Calculated properties

Calculations on alpha-AgGaO2 [R-3m] with MS2 yield a cell volume V (hexagonal axes) of 142.7 Å³ and a number of atoms in the cell of 12.
With HSE12+SOC, we obtain for In4AsSb3 [P3m1] a cell volume V (8 atoms) of 265.0 Å³ and a volume per atom of 33.13 Å³.
With BEEF-vdW, we obtain for VAlTe2O8 [P2_1/c] a unit cell volume (48 atoms) of 684.0 Å³ and a volume per atom of 14.25 Å³.
Calculations on cobalt niobium oxide (Co3Nb2O8) [P-1] with r2SCAN meta-GGA yield a unit cell volume of 142.3 Å³ and a number of formula units Z of 1.
With DFT (PBEsol), we obtain for Co3MoSi2Ge2 [P1] a volume of the conventional unit cell (8 atoms) of 99.02 Å³.
With SevenNet-0+D3(BJ) (machine-learned potential), we obtain for barium hafnium nitride (BaHfN2) [I-42d] a cell volume V (Z = 4) of 308.6 Å³.
Calculations on Mg3Rh3Sn intermetallic [R-3m] with r2SCAN meta-GGA yield a unit cell volume (hexagonal axes) of 357.4 Å³ and a number of formula units Z of 3.
Calculations on cadmium mercury zinc sulfide (CdHgZn2S4) [Fmm2] with r2SCAN meta-GGA yield a cell volume of 719.0 Å³ and a number of formula units Z of 4.
With r2SCAN meta-GGA, we obtain for FeRu3Si6 [Pbcn] a unit cell volume of 528.8 Å³ and a number of atoms in the cell of 40.
With optB88-vdW, we obtain for Pd2GeSi [Pmma] a unit-cell volume of 126.7 Å³, a number of atoms in the cell of 8 and a volume per atom of 15.83 Å³.
Calculations on LaNiGa [Pnma] with r2SCAN meta-GGA yield a cell volume (Z = 4) of 235.0 Å³ and a volume per atom of 19.58 Å³.
With AM05, we obtain for lanthanum gold zinc antimonide (LaAuZnSb2) [P3m1] a volume of the conventional unit cell of 137.2 Å³ and a number of formula units Z of 1.
With DFT-LDA, we obtain for SnPbInI7 [Cm] a conventional cell volume (20 atoms) of 711.9 Å³.
With DFT (PBEsol), we obtain for Ni2NBr [P3m1] a unit cell volume (4 atoms) of 55.12 Å³.
Calculations on Sr3VO4F [I4/mcm] with DFT (PBE) yield a unit cell volume (36 atoms) of 543.2 Å³.
With r2SCAN meta-GGA, we obtain for LiCuRu4O8 [F-43m] a conventional cell volume (56 atoms) of 601.4 Å³ and a volume per atom of 10.74 Å³.